PtCuSb4 in P21/c / DFT-r2SCAN / interband imaginary permittivity ε″ at 0.5 eV: 41 / interband imaginary permittivity ε″ at 0.75 eV: 29 / interband imaginary permittivity ε″ at 1 eV: 37 / interband imaginary permittivity ε″ at 1.25 eV: 42 / interband imaginary permittivity ε″ at 1.5 eV: 38 / interband imaginary permittivity ε″ at 2 eV: 30